First-principles data

r²SCAN+U run on Ag3 Co1 F6 in P2_1/c finished: electron effective mass for density of states calculations = 24 m0, 300 K effective density of conduction-band states NC = 2.9e+21 per cm³, energy offset of the next same-spin conduction band = 0.02 eV, hole eff. mass = 14 m0, mh* (DOS) = 15 m0, NV (300 K) = 1.4e+21 per cm³
DFT (r2SCAN) run on S3 Sc6 Se2 in C2/m finished: width of the photon-energy range with hyperbolic dispersion = 0.00 eV, avg. Im ε_inter for λ from 800 to 2500 nm = 34